Q: What does r2SCAN+rVV10+SOC give for BaAl2Ga2O7 [P63/m] (at 4.5 GPa)?
A: The volume is 11.8 Å³/atom.

Task: estimate the r2SCAN+rVV10 result for PdSb2F12 [P-1].
Answer: bulk over shear modulus 2.03, longitudinal sound speed 2.83 km/s, transverse sound speed 1.54 km/s, mean sound speed 1.72 km/s, Debye temperature 214 K and minimum lattice thermal conductivity 0.58 W/(m K)